Within MACE-MPA-0 (machine-learned potential), Cs2Pb2Cl3I3 (P-4m2) is found to have a unit cell volume of 456.9 Å³, a number of formula units Z of 1 and a volume per atom of 45.69 Å³.

Within LDA, SnC (P3m1) is found to have a unit cell volume of 95.86 Å³, a number of atoms in the cell of 6 and a volume per atom of 15.98 Å³.

Within LDA, Ge<sub>2</sub>SbGaSe<sub>5</sub> (P3m1) is found to have a unit cell volume of 198.8 Å³ and a number of formula units Z of 1.

IrPtGeSi (Pmn21) was studied in r2SCAN, where its unit cell volume equals 122.0 Å³ and its number of formula units Z equals 2.

CaTiN<sub>2</sub> (R-3m) was studied in r2SCAN, where its unit cell volume (hexagonal axes, 12 atoms) equals 138.1 Å³.

Within r2SCAN+rVV10, C<sub>14</sub>H<sub>15</sub>ClN<sub>2</sub> (P2<sub>1</sub>) is found to have a unit cell volume of 622.1 Å³ and a number of atoms in the cell of 64.

PbLa<sub>2</sub>S<sub>4</sub> (I-42d) was studied in r2SCAN, where its unit cell volume equals 685.2 Å³, its number of formula units Z equals 4 and its volume per atom equals 24.47 Å³.

PbCaNb2O6 (P4/mmm) was studied in PBEsol, where its unit cell volume (Z = 1) equals 128.7 Å³.